According to r2SCAN, TiSnOF4 (#75) has a volume of the conventional unit cell (7 atoms) of 107.7 Å³.
According to PBE+D3(BJ), VWS3Se (#156) has a cell volume V (6 atoms) of 105.8 Å³ and a volume per atom of 17.63 Å³.
At the r2SCAN level, La2RhZn (P21/m) shows a unit cell volume of 206.8 Å³ and a number of atoms in the cell of 8.
According to r²SCANh, CsHoZnTe3 (#63) has a unit cell volume (Z = 4) of 876.7 Å³ and a volume per atom of 36.53 Å³.